Calculated properties

Calculations on KPuI$_{6}$ [R$\bar{3}$] with r2SCAN+rVV10 yield a distance to the next valence band of its spin of 0.00 eV.

Calculations on CrNi$_{12}$Al$_{3}$ [P4/mmm] with r²SCAN yield a magnetic moment of 0.0 μB/atom.

With r²SCAN, we obtain for the RbCuUS$_{3}$(100) surface [Cmcm] (terminated by RbCuUS$_{3}$ over RbCuUS$_{3}$) a tensile surface stress averaged over directions of 0.1 N/m.

With r2SCAN+U, we obtain for Sr3Cr2TiO9 [C2] a distance to the next valence band of its spin of 0.03 eV.

With r2SCAN+rVV10, we obtain for TlTbSe2 [R-3m] a nearest neighbours (Tb–Se) of 2.87 Å and a nearest neighbours (Tl–Se) of 3.29 Å.

Calculations on ordered Cd$_{0.25}$Hg$_{0.75}$S$_{0.75}$Se$_{0.25}$ [R3m] with r²SCAN yield a volume of 27 Å³/atom.

Calculations on Ti2NiGe2 [C2/m] with r²SCAN yield a volume of 15 Å³/atom.

With HSE06 + SOC, we obtain for electrons in the conduction band of ordered AgBSe$_{0.5}$S$_{1.5}$ [C2] a Seebeck coefficient at 600 K (doping 1e+18 per cm³) of -457 μV/K, a Seebeck coefficient at 600 K (doping 1e+19 per cm³) of -264 μV/K and a Seebeck coefficient at 600 K (doping 1e+20 per cm³) of -105 μV/K.